r²SCAN+rVV10 run on RbSeBr3 (P1) finished: E_hull = 80 meV atom⁻¹, cohesive energy per atom = 2.47 eV atom⁻¹, mass density = 4.01 g/cm³